Computed values

Compound	Space group	Method	Result	expt.
InTi2Zr	P4/mmm, No. 123	DFT-r2SCAN	rigidity modulus 30.4 GPa; Young's modulus 82.6 GPa; Poisson's ratio ν 0.36; mass density 6.32 g/cm³; bulk modulus of elasticity 96.4 GPa; elastic anisotropy index Aᵁ 17	-
NaMnFe2P3O12	C2/c, No. 15	r²SCAN+U	rigidity modulus 51.2 GPa; Young's modulus 132 GPa; Poisson's ratio ν 0.29; mass density 3.58 g/cm³; bulk modulus of elasticity 102 GPa; elastic anisotropy index Aᵁ 0.44	density 3.62 g/cm³ (alluaudite, calculated from X-ray cell)
Mg4ScCa	F-43m, No. 216	DFT-r2SCAN	rigidity modulus 25.6 GPa; Young's modulus 63.2 GPa; Poisson's ratio ν 0.23; mass density 1.97 g/cm³; bulk modulus of elasticity 39.4 GPa; elastic anisotropy index Aᵁ 0.44	-
Hg2Na3	P42/mnm, No. 136	DFT-r2SCAN	rigidity modulus 8.7 GPa; Young's modulus 22.6 GPa; Poisson's ratio ν 0.30; mass density 5.68 g/cm³; bulk modulus of elasticity 18.7 GPa; elastic anisotropy index Aᵁ 0.62	density 5.66 g/cm³ (Hg2Na3 type, X-ray density from lattice parameters)
La3Mg2Zn7	R-3m	DFT-r2SCAN	rigidity modulus 15.7 GPa; Young's modulus 43.2 GPa; Poisson's ratio ν 0.38; mass density 6.16 g/cm³; bulk modulus of elasticity 58.5 GPa; elastic anisotropy index Aᵁ 1.8	-
ordered ZnTe0.2Se0.8	I-4m2, No. 119	r²SCAN+rVV10	rigidity modulus 29 GPa; Young's modulus 75 GPa	-
PtPd2Fe	P4/mmm, No. 123	DFT-r2SCAN	rigidity modulus 75 GPa; Young's modulus 200 GPa	-
Cu3GeSe4	I-42m	DFT-r2SCAN	rigidity modulus 26 GPa; Young's modulus 70 GPa	-
Al2RhFe	P4/mmm, No. 123	DFT-r2SCAN	rigidity modulus 99.5 GPa; Young's modulus 248 GPa; Poisson's ratio ν 0.25; mass density 6.83 g/cm³; bulk modulus of elasticity 163 GPa; elastic anisotropy index Aᵁ 0.21	-
rock-salt MgS	-	DFT-PBEsol	rigidity modulus 55 GPa; Young's modulus 133 GPa	-
CoGd7I12	P1, No. 1	r²SCAN+rVV10	rigidity modulus 13.9 GPa; Young's modulus 35.0 GPa; Poisson's ratio ν 0.25; mass density 6.09 g/cm³; bulk modulus of elasticity 23.7 GPa; elastic anisotropy index Aᵁ 0.17	-
ordered Cs1.5K0.5HfO3	Ama2, No. 40	DFT-r2SCAN	rigidity modulus 20 GPa; Young's modulus 52 GPa	-